Ti3Au2 (I4/mmm) by GGA-PBEsol -> energy of formation -0.34 eV/atom
MnGa2 (P6/mmm) by GGA-PBEsol -> energy of formation 0.13 eV/atom